Simulation summary

- CrNiO$_3$ (R$\bar{3}$, rhombohedral): PBE+U unit cell volume (hexagonal axes, 30 atoms) 299.4 Å³